Simulation summary

According to DFT-PBEsol, MgYGaO4 in Imma has a shear modulus (Hill average) of 73.86 GPa, a Young's modulus (Hill average) of 191.0 GPa, a Poisson's ratio (Hill average) of 0.293, a longitudinal speed of sound in a polycrystal of 7.188 km/s and a transverse speed of sound in a polycrystal of 3.889 km/s. According to MACE-MPA-0 (machine-learned potential), Zr2SnPt in Amm2 (1 + 1 superlattice) has a shear modulus (Hill average) of 40.45 GPa, a Young's modulus (Hill average) of 108.5 GPa, a highest zone-centre vibration of the computed cell of 202.0 cm⁻¹, a Poisson's ratio (Hill average) of 0.341, a longitudinal speed of sound in a polycrystal of 4.175 km/s and a transverse speed of sound in a polycrystal of 2.051 km/s. At the MACE-MPA-0 (machine-learned potential) level, rhombohedral RuNi3GeSi3 in R3 shows a shear modulus (Hill average) of 66.65 GPa, a Young's modulus (Hill average) of 178.0 GPa, an elastic constant C11 of 265.8 GPa, an elastic constant C12 of 126.7 GPa, an elastic constant C13 of 143.7 GPa and an elastic constant C33 of 265.5 GPa. According to MACE-MPA-0 (machine-learned potential), trigonal Ge11C in P3m1 has a shear modulus (Hill average) of 39.42 GPa, a Young's modulus (Hill average) of 99.25 GPa, an elastic constant C11 of 124.0 GPa, an elastic constant C12 of 45.98 GPa, an elastic constant C13 of 33.14 GPa and an elastic constant C33 of 144.8 GPa. According to SevenNet-l3i5 (machine-learned potential), rhombohedral HfTi2W2N5 in R3m (remark: doubtful: it relaxed to a cell whose proportions differ from the given one's by over 8%) has a shear modulus (Hill average) of 26.63 GPa, a Young's modulus (Hill average) of 77.32 GPa, an elastic constant C11 of 285.3 GPa, an elastic constant C12 of 241.2 GPa, an elastic constant C13 of 252.1 GPa and an elastic constant C33 of 391.9 GPa. At the PET-OMAD-S (machine-learned potential) level, rhombohedral W2ZnC in R-3m shows a shear modulus (Hill average) of 64.98 GPa, a Young's modulus (Hill average) of 176.9 GPa, an elastic constant C11 of 295.4 GPa, an elastic constant C12 of 145.4 GPa, an elastic constant C13 of 170.7 GPa and an elastic constant C33 of 358.9 GPa. According to SevenNet-0 (machine-learned potential), orthorhombic Sc6Pd3Li2Ag in Immm has a shear modulus (Hill average) of 8.60 GPa, a Young's modulus (Hill average) of 24.82 GPa, a highest zone-centre vibration of the computed cell of 282.5 cm⁻¹, an energy of mixing from Sc2PdAg and Sc2PdLi in the Fm-3m structure of -8.703 meV/atom, a Poisson's ratio (Hill average) of 0.442 and a longitudinal speed of sound in a polycrystal of 3.998 km/s. According to PET-MAD-S 1.6 (machine-learned potential), tetragonal ordered RbMg0.5Cd0.5As in P-4m2 has a shear modulus (Hill average) of 17.42 GPa, a Young's modulus (Hill average) of 42.80 GPa, an elastic constant C11 of 63.57 GPa, an elastic constant C12 of 9.46 GPa, an elastic constant C13 of 14.54 GPa and an elastic constant C33 of 37.03 GPa. At the MACE-MPA-0 (machine-learned potential) level, Ni2PtF8 in C2/m (remark: not the ground state) shows a shear modulus (Hill average) of 30.71 GPa, a Young's modulus (Hill average) of 80.42 GPa, a Poisson's ratio (Hill average) of 0.309, a longitudinal speed of sound in a polycrystal of 4.426 km/s, a transverse speed of sound in a polycrystal of 2.327 km/s and an elastic Debye temperature of 335.1 K. According to PET-OMAD-S (machine-learned potential), MgHgSn2Sb4 in I-4 has a shear modulus (Hill average) of 19.07 GPa, a Young's modulus (Hill average) of 49.82 GPa, an elastic constant C11 of 59.97 GPa, an elastic constant C12 of 35.06 GPa, an elastic constant C13 of 34.40 GPa and an elastic constant C33 of 58.39 GPa. According to PET-OMat-S (machine-learned potential), tetragonal Fe6Cu3PdRu2 in P4/mmm has a shear modulus (Hill average) of 75.34 GPa, a Young's modulus (Hill average) of 195.0 GPa, an elastic constant C11 of 289.1 GPa, an elastic constant C12 of 69.66 GPa, an elastic constant C13 of 131.7 GPa and an elastic constant C33 of 186.7 GPa. According to SevenNet-l3i5 (machine-learned potential), triclinic ZnGaAlSe3Te in P1 has a shear modulus (Hill average) of 18.75 GPa, a Young's modulus (Hill average) of 47.65 GPa, a Poisson's ratio (Hill average) of 0.271, a longitudinal speed of sound in a polycrystal of 3.575 km/s, a transverse speed of sound in a polycrystal of 2.004 km/s and an elastic Debye temperature of 222.0 K. According to PET-OMat-S (machine-learned potential), tetragonal CoFeSb in P4/nmm has a shear modulus (Hill average) of 32.26 GPa, a Young's modulus (Hill average) of 86.88 GPa, an elastic constant C11 of 112.6 GPa, an elastic constant C12 of 66.05 GPa, an elastic constant C13 of 90.34 GPa and an elastic constant C33 of 173.9 GPa. According to PET-MAD-S 1.6 (machine-learned potential), Al5P2As2Sb in R3m has a shear modulus (Hill average) of 38.36 GPa, a Young's modulus (Hill average) of 96.67 GPa, an elastic constant C11 of 122.3 GPa, an elastic constant C12 of 41.71 GPa, an elastic constant C13 of 34.17 GPa and an elastic constant C33 of 139.6 GPa. At the PET-OMAD-S (machine-learned potential) level, cubic CaLaAuCu in F-43m shows a shear modulus (Hill average) of 21.93 GPa, a Young's modulus (Hill average) of 58.48 GPa, an elastic constant C11 of 83.99 GPa, an elastic constant C12 of 45.73 GPa, an elastic constant C44 of 24.02 GPa and a Poisson's ratio (Hill average) of 0.333. According to PET-OMat-S (machine-learned potential), tetragonal AgCuCdSiSe4 in I-4 has a shear modulus (Hill average) of 19.85 GPa, a Young's modulus (Hill average) of 53.06 GPa, an elastic constant C11 of 71.97 GPa, an elastic constant C12 of 48.22 GPa, an elastic constant C13 of 44.84 GPa and an elastic constant C33 of 68.52 GPa. According to PET-MAD-S 1.6 (machine-learned potential), Mg2RhAl3 in R-3m has a shear modulus (Hill average) of 62.92 GPa, a Young's modulus (Hill average) of 152.1 GPa, an elastic constant C11 of 160.0 GPa, an elastic constant C12 of 46.52 GPa, an elastic constant C13 of 40.88 GPa and an elastic constant C33 of 211.9 GPa. According to PET-OMAD-S (machine-learned potential), BaScAgTe3 in Cmcm has a shear modulus (Hill average) of 19.61 GPa, a Young's modulus (Hill average) of 50.38 GPa, a Poisson's ratio (Hill average) of 0.284, a longitudinal speed of sound in a polycrystal of 3.210 km/s, a transverse speed of sound in a polycrystal of 1.762 km/s and an elastic Debye temperature of 189.3 K. According to MACE-MPA-0 (machine-learned potential), tetragonal Mn2Fe5Ni7 in P4/mmm has a shear modulus (Hill average) of 81.40 GPa, a Young's modulus (Hill average) of 206.4 GPa, an elastic constant C11 of 256.4 GPa, an elastic constant C12 of 40.68 GPa, an elastic constant C13 of 123.0 GPa and an elastic constant C33 of 274.1 GPa. According to SevenNet-l3i5 (machine-learned potential), L12 Fe3Al has a shear modulus (Hill average) of 68.05 GPa, a Young's modulus (Hill average) of 182.3 GPa, an elastic constant C11 of 244.7 GPa, an elastic constant C12 of 161.7 GPa, an elastic constant C44 of 94.81 GPa and a Poisson's ratio (Hill average) of 0.340. In the lab, Fe3Al (Fm-3m) shows a Young's modulus of 140 GPa. At the PET-OMat-S (machine-learned potential) level, tetragonal FeRh4AuGa2 in P4/mmm shows a shear modulus (Hill average) of 53.04 GPa, a Young's modulus (Hill average) of 145.3 GPa, an elastic constant C11 of 270.8 GPa, an elastic constant C12 of 110.8 GPa, an elastic constant C13 of 175.7 GPa and an elastic constant C33 of 212.8 GPa. At the MACE-MPA-0 (machine-learned potential) level, cubic YTiAl4 in F-43m shows a shear modulus (Hill average) of 69.67 GPa, a Young's modulus (Hill average) of 170.8 GPa, an elastic constant C11 of 199.4 GPa, an elastic constant C12 of 55.94 GPa, an elastic constant C44 of 68.33 GPa and a Poisson's ratio (Hill average) of 0.226. At the PET-OMat-S (machine-learned potential) level, orthorhombic HfPdPb in Pnma shows a shear modulus (Hill average) of 13.34 GPa, a Young's modulus (Hill average) of 37.82 GPa, a Poisson's ratio (Hill average) of 0.417, a longitudinal speed of sound in a polycrystal of 2.740 km/s, a transverse speed of sound in a polycrystal of 1.033 km/s and an elastic Debye temperature of 124.9 K. At the PET-OMat-S (machine-learned potential) level, monoclinic ordered Ta0.5Nb0.5Ti0.5Hf1.5Si2 in Pm shows a shear modulus (Hill average) of 101.7 GPa, a Young's modulus (Hill average) of 252.6 GPa, a highest zone-centre vibration of the computed cell of 449.0 cm⁻¹, an energy of mixing from TaTiNb4Si4 and TaTiHf4Si4 in the P4/m structure of 0.908 meV/atom, a Poisson's ratio (Hill average) of 0.242 and a longitudinal speed of sound in a polycrystal of 5.601 km/s. At the PET-OMAD-S (machine-learned potential) level, tetragonal Ag12Zn3Sn in P4/mmm shows a shear modulus (Hill average) of 29.89 GPa, a Young's modulus (Hill average) of 81.92 GPa, an elastic constant C11 of 131.8 GPa, an elastic constant C12 of 92.00 GPa, an elastic constant C13 of 93.12 GPa and an elastic constant C33 of 128.4 GPa. At the MACE-MPA-0 (machine-learned potential) level, rhombohedral Fe2Pt3Ni2 in R3m shows a shear modulus (Hill average) of 75.05 GPa, a Young's modulus (Hill average) of 201.3 GPa, an elastic constant C11 of 338.8 GPa, an elastic constant C12 of 164.8 GPa, an elastic constant C13 of 138.3 GPa and an elastic constant C33 of 340.8 GPa. According to MACE-MPA-0 (machine-learned potential), tetragonal Ti2CO in I41/amd has a shear modulus (Hill average) of 148.3 GPa, a Young's modulus (Hill average) of 363.2 GPa, an elastic constant C11 of 541.4 GPa, an elastic constant C12 of 121.7 GPa, an elastic constant C13 of 100.7 GPa and an elastic constant C33 of 315.0 GPa. According to PET-MAD-S 1.6 (machine-learned potential), orthorhombic RhPtZnSn in Pmmm has a shear modulus (Hill average) of 55.45 GPa, a Young's modulus (Hill average) of 149.1 GPa, a Poisson's ratio (Hill average) of 0.344, a longitudinal speed of sound in a polycrystal of 4.256 km/s, a transverse speed of sound in a polycrystal of 2.074 km/s and an elastic Debye temperature of 278.1 K. At the MACE-MPA-0 (machine-learned potential) level, Cr8Ru in I4/mmm shows a shear modulus (Hill average) of 114.1 GPa, a Young's modulus (Hill average) of 287.5 GPa, an elastic constant C11 of 376.1 GPa, an elastic constant C12 of 113.5 GPa, an elastic constant C13 of 105.9 GPa and an elastic constant C33 of 391.1 GPa. At the DFT-PBEsol level, ZnCdO2 in Cm shows a shear modulus (Hill average) of 25.97 GPa, a Young's modulus (Hill average) of 72.80 GPa, an energy of mixing from ZnO and CdO in the P63mc structure of 6.233 meV/atom, a Poisson's ratio (Hill average) of 0.402, a longitudinal speed of sound in a polycrystal of 4.990 km/s and a transverse speed of sound in a polycrystal of 2.025 km/s. At the SevenNet-0 (machine-learned potential) level, tetragonal La2MnIr3As4 in P-4m2 shows a shear modulus (Hill average) of 16.98 GPa, a Young's modulus (Hill average) of 48.36 GPa, an elastic constant C11 of 128.5 GPa, an elastic constant C12 of 99.76 GPa, an elastic constant C13 of 90.99 GPa and an elastic constant C33 of 133.1 GPa. According to MACE-MPA-0 (machine-learned potential), orthorhombic SrPd2Al in Pmmn has a shear modulus (Hill average) of 21.91 GPa, a Young's modulus (Hill average) of 56.97 GPa, a Poisson's ratio (Hill average) of 0.300, a longitudinal speed of sound in a polycrystal of 3.584 km/s, a transverse speed of sound in a polycrystal of 1.916 km/s and an elastic Debye temperature of 224.8 K.